* Ba3Nb2O7 (space group I4/mmm): PBEsol+DMFT at 600 K, paramagnetic mass enhancement by DMFT 1.28, electronic heat capacity coefficient γ by DMFT, per formula unit 9.6 mJ/(mol K²), instantaneous local moment by DMFT 1.49 μB, lasting local moment by DMFT 0.21 μB, paramagnet's gap by DMFT 0.0 eV